First-principles data

bismuth oxyselenide (Bi2O2Se) in I4/mmm, #139 by G0W0 from r2SCAN → calculated band gap by G0W0 1.24 eV